Simulation summary

Q: What does HSE06 with spin–orbit coupling give for holes in the valence band of MgZr(SO4)3 (space group R3c) (remark: The holes are so heavy that they may hop rather than move in bands, which the calculation assumes)?
A: The thermoelectric power (TEP) at 900 K with doping of 1e+18 per cubic centimetre is 832 μV/K, the thermoelectric power (TEP) at 900 K with doping of 1e+19 per cubic centimetre is 634 μV/K, the thermoelectric power (TEP) at 900 K with doping of 1e+20 per cubic centimetre is 436 μV/K and the thermoelectric power (TEP) at 900 K with doping of 1e+21 per cubic centimetre is 240 μV/K.

Q: What does HSE06 with spin–orbit coupling give for conduction-band electrons in InGaN2 (space group I-42d)?
A: The thermoelectric power (TEP) at 900 K with doping of 1e+18 per cubic centimetre is -380 μV/K, the thermoelectric power (TEP) at 900 K with doping of 1e+19 per cubic centimetre is -194 μV/K and the thermoelectric power (TEP) at 900 K with doping of 1e+20 per cubic centimetre is -67 μV/K.

Q: What does HSE06 with spin–orbit coupling give for conduction-band electrons in RbCaAs (space group P4/nmm)?
A: The thermoelectric power (TEP) at 900 K with doping of 1e+18 per cubic centimetre is -456 μV/K, the thermoelectric power (TEP) at 900 K with doping of 1e+19 per cubic centimetre is -263 μV/K and the thermoelectric power (TEP) at 900 K with doping of 1e+20 per cubic centimetre is -106 μV/K.

Q: What does r²SCAN with spin–orbit coupling give for electrons in ScF3 (space group R-3c)?
A: The thermoelectric power (TEP) at 900 K with doping of 1e+18 per cubic centimetre is -856 μV/K, the thermoelectric power (TEP) at 900 K with doping of 1e+19 per cubic centimetre is -657 μV/K, the thermoelectric power (TEP) at 900 K with doping of 1e+20 per cubic centimetre is -459 μV/K and the thermoelectric power (TEP) at 900 K with doping of 1e+21 per cubic centimetre is -260 μV/K.

Task: estimate the HSE06 with spin–orbit coupling result for holes in InOCl (space group Pmmn).
Answer: thermoelectric power (TEP) at 900 K with doping of 1e+18 per cubic centimetre 820 μV/K, thermoelectric power (TEP) at 900 K with doping of 1e+19 per cubic centimetre 622 μV/K, thermoelectric power (TEP) at 900 K with doping of 1e+20 per cubic centimetre 424 μV/K and thermoelectric power (TEP) at 900 K with doping of 1e+21 per cubic centimetre 225 μV/K

Task: estimate the r²SCAN with spin–orbit coupling result for electrons in Cs2Au2SnS4 (space group Fddd).
Answer: thermoelectric power (TEP) at 900 K with doping of 1e+18 per cubic centimetre -567 μV/K, thermoelectric power (TEP) at 900 K with doping of 1e+19 per cubic centimetre -371 μV/K, thermoelectric power (TEP) at 900 K with doping of 1e+20 per cubic centimetre -196 μV/K and thermoelectric power (TEP) at 900 K with doping of 1e+21 per cubic centimetre -73 μV/K

Q: What does HSE06 with spin–orbit coupling give for conduction-band electrons in Th2B2C3 (space group Pnnm)?
A: The thermoelectric power (TEP) at 900 K with doping of 1e+18 per cubic centimetre is -27 μV/K, the thermoelectric power (TEP) at 900 K with doping of 1e+19 per cubic centimetre is -27 μV/K, the thermoelectric power (TEP) at 900 K with doping of 1e+20 per cubic centimetre is -27 μV/K and the thermoelectric power (TEP) at 900 K with doping of 1e+21 per cubic centimetre is -29 μV/K.

Q: What does HSE06 with spin–orbit coupling give for holes in the valence band of K2Cu2ThS4 (space group C2/m)?
A: The thermoelectric power (TEP) at 900 K with doping of 1e+18 per cubic centimetre is 694 μV/K, the thermoelectric power (TEP) at 900 K with doping of 1e+19 per cubic centimetre is 495 μV/K, the thermoelectric power (TEP) at 900 K with doping of 1e+20 per cubic centimetre is 297 μV/K and the thermoelectric power (TEP) at 900 K with doping of 1e+21 per cubic centimetre is 105 μV/K.

Task: estimate the r²SCAN with spin–orbit coupling result for electrons in Sc2GeO5 (space group C2/c).
Answer: thermoelectric power (TEP) at 900 K with doping of 1e+18 per cubic centimetre -698 μV/K, thermoelectric power (TEP) at 900 K with doping of 1e+19 per cubic centimetre -500 μV/K, thermoelectric power (TEP) at 900 K with doping of 1e+20 per cubic centimetre -304 μV/K and thermoelectric power (TEP) at 900 K with doping of 1e+21 per cubic centimetre -123 μV/K

Q: What does HSE06 with spin–orbit coupling give for electrons in C2H6N4NaO4P (space group C2/c)?
A: The thermoelectric power (TEP) at 900 K with doping of 1e+18 per cubic centimetre is -701 μV/K, the thermoelectric power (TEP) at 900 K with doping of 1e+19 per cubic centimetre is -503 μV/K, the thermoelectric power (TEP) at 900 K with doping of 1e+20 per cubic centimetre is -305 μV/K and the thermoelectric power (TEP) at 900 K with doping of 1e+21 per cubic centimetre is -118 μV/K.

Q: What does r²SCAN with spin–orbit coupling give for conduction-band electrons in GaO (space group P4_12_12)?
A: The thermoelectric power (TEP) at 900 K with doping of 1e+18 per cubic centimetre is -766 μV/K, the thermoelectric power (TEP) at 900 K with doping of 1e+19 per cubic centimetre is -568 μV/K, the thermoelectric power (TEP) at 900 K with doping of 1e+20 per cubic centimetre is -371 μV/K and the thermoelectric power (TEP) at 900 K with doping of 1e+21 per cubic centimetre is -185 μV/K.

Task: estimate the HSE06 with spin–orbit coupling result for holes in the valence band of Pb2WO5 (space group C2/m).
Answer: thermoelectric power (TEP) at 900 K with doping of 1e+18 per cubic centimetre 719 μV/K, thermoelectric power (TEP) at 900 K with doping of 1e+19 per cubic centimetre 521 μV/K, thermoelectric power (TEP) at 900 K with doping of 1e+20 per cubic centimetre 322 μV/K and thermoelectric power (TEP) at 900 K with doping of 1e+21 per cubic centimetre 123 μV/K

Q: What does HSE06 with spin–orbit coupling give for holes in the valence band of B20 PdAl?
A: The thermoelectric power (TEP) at 900 K with doping of 1e+18 per cubic centimetre is 33 μV/K, the thermoelectric power (TEP) at 900 K with doping of 1e+19 per cubic centimetre is 33 μV/K, the thermoelectric power (TEP) at 900 K with doping of 1e+20 per cubic centimetre is 34 μV/K and the thermoelectric power (TEP) at 900 K with doping of 1e+21 per cubic centimetre is 34 μV/K.

Task: estimate the HSE06 with spin–orbit coupling result for holes in the valence band of Cu2MgSiSe2S2 (space group Fmm2).
Answer: thermoelectric power (TEP) at 900 K with doping of 1e+18 per cubic centimetre 762 μV/K, thermoelectric power (TEP) at 900 K with doping of 1e+19 per cubic centimetre 564 μV/K, thermoelectric power (TEP) at 900 K with doping of 1e+20 per cubic centimetre 370 μV/K and thermoelectric power (TEP) at 900 K with doping of 1e+21 per cubic centimetre 196 μV/K

Task: estimate the HSE06 with spin–orbit coupling result for conduction-band electrons in HfZrO4 (space group P2_1).
Answer: thermoelectric power (TEP) at 900 K with doping of 1e+18 per cubic centimetre -845 μV/K, thermoelectric power (TEP) at 900 K with doping of 1e+19 per cubic centimetre -647 μV/K, thermoelectric power (TEP) at 900 K with doping of 1e+20 per cubic centimetre -448 μV/K and thermoelectric power (TEP) at 900 K with doping of 1e+21 per cubic centimetre -252 μV/K

Q: What does r²SCAN with spin–orbit coupling give for electrons in Te2SO7 (space group Pmn21)?
A: The thermoelectric power (TEP) at 900 K with doping of 1e+18 per cubic centimetre is -764 μV/K, the thermoelectric power (TEP) at 900 K with doping of 1e+19 per cubic centimetre is -566 μV/K, the thermoelectric power (TEP) at 900 K with doping of 1e+20 per cubic centimetre is -369 μV/K and the thermoelectric power (TEP) at 900 K with doping of 1e+21 per cubic centimetre is -177 μV/K.

Q: What does r²SCAN with spin–orbit coupling give for conduction-band electrons in Pb2Se5 (space group P1) (remark: The undoped crystal's own electrons and holes change the coefficient by 10 μV/K or more up to 10¹⁸ per cm³ at 300 K, up to 10¹⁹ at 600 K and up to 10²⁰ at 900 K, and the second set's often at heavier doping and lower temperature too. Those values hang on the gap, and on giving electrons and holes the same relaxation time. r2SCAN usually makes a gap too narrow. HSE06 gives these bands a gap of 0.59 eV)?
A: The thermoelectric power (TEP) at 900 K with doping of 1e+18 per cubic centimetre is -131 μV/K, the thermoelectric power (TEP) at 900 K with doping of 1e+19 per cubic centimetre is -160 μV/K, the thermoelectric power (TEP) at 900 K with doping of 1e+20 per cubic centimetre is -234 μV/K and the thermoelectric power (TEP) at 900 K with doping of 1e+21 per cubic centimetre is -81 μV/K.

Q: What does HSE06 with spin–orbit coupling give for conduction-band electrons in Y2ScAlO6 (space group P2_1/c)?
A: The thermoelectric power (TEP) at 900 K with doping of 1e+18 per cubic centimetre is -690 μV/K, the thermoelectric power (TEP) at 900 K with doping of 1e+19 per cubic centimetre is -492 μV/K, the thermoelectric power (TEP) at 900 K with doping of 1e+20 per cubic centimetre is -298 μV/K and the thermoelectric power (TEP) at 900 K with doping of 1e+21 per cubic centimetre is -128 μV/K.

Q: What does r²SCAN with spin–orbit coupling give for conduction-band electrons in LaAgF4 (space group P4/mmm)?
A: The thermoelectric power (TEP) at 900 K with doping of 1e+18 per cubic centimetre is -565 μV/K, the thermoelectric power (TEP) at 900 K with doping of 1e+19 per cubic centimetre is -368 μV/K and the thermoelectric power (TEP) at 900 K with doping of 1e+20 per cubic centimetre is -181 μV/K.

Task: estimate the r²SCAN with spin–orbit coupling result for conduction-band electrons in Ag3BiS3 (space group R3c) (remark: The undoped crystal's own electrons and holes change the coefficient by 10 μV/K or more up to 10¹⁹ per cm³ at 900 K, and the second set's often at heavier doping and lower temperature too. Those values hang on the gap, and on giving electrons and holes the same relaxation time. r2SCAN usually makes a gap too narrow. HSE06 gives these bands a gap of 1.28 eV).
Answer: thermoelectric power (TEP) at 900 K with doping of 1e+18 per cubic centimetre -170 μV/K, thermoelectric power (TEP) at 900 K with doping of 1e+19 per cubic centimetre -457 μV/K, thermoelectric power (TEP) at 900 K with doping of 1e+20 per cubic centimetre -277 μV/K and thermoelectric power (TEP) at 900 K with doping of 1e+21 per cubic centimetre -102 μV/K

Q: What does r²SCAN with spin–orbit coupling give for conduction-band electrons in BaZrN2 (space group P4/nmm)?
A: The thermoelectric power (TEP) at 900 K with doping of 1e+18 per cubic centimetre is -557 μV/K, the thermoelectric power (TEP) at 900 K with doping of 1e+19 per cubic centimetre is -359 μV/K and the thermoelectric power (TEP) at 900 K with doping of 1e+20 per cubic centimetre is -165 μV/K.

Task: estimate the r²SCAN with spin–orbit coupling result for holes in the valence band of AuInGeS3 (space group Cmcm) (remark: The undoped crystal's own electrons and holes change the coefficient by 10 μV/K or more up to 10¹⁸ per cm³ at 900 K, and the second set's often at heavier doping and lower temperature too. Those values hang on the gap, and on giving electrons and holes the same relaxation time. r2SCAN usually makes a gap too narrow. HSE06 gives these bands a gap of 1.23 eV).
Answer: thermoelectric power (TEP) at 900 K with doping of 1e+18 per cubic centimetre 465 μV/K, thermoelectric power (TEP) at 900 K with doping of 1e+19 per cubic centimetre 407 μV/K and thermoelectric power (TEP) at 900 K with doping of 1e+20 per cubic centimetre 215 μV/K

Q: What does HSE06 with spin–orbit coupling give for holes in the valence band of Bi2TeS2 (space group R3m)?
A: The thermoelectric power (TEP) at 900 K with doping of 1e+18 per cubic centimetre is -74 μV/K, the thermoelectric power (TEP) at 900 K with doping of 1e+19 per cubic centimetre is 121 μV/K, the thermoelectric power (TEP) at 900 K with doping of 1e+20 per cubic centimetre is 284 μV/K and the thermoelectric power (TEP) at 900 K with doping of 1e+21 per cubic centimetre is 140 μV/K.

Task: estimate the HSE06 with spin–orbit coupling result for conduction-band electrons in SnGe2O6 (space group C2/c).
Answer: thermoelectric power (TEP) at 900 K with doping of 1e+18 per cubic centimetre -502 μV/K, thermoelectric power (TEP) at 900 K with doping of 1e+19 per cubic centimetre -306 μV/K and thermoelectric power (TEP) at 900 K with doping of 1e+20 per cubic centimetre -131 μV/K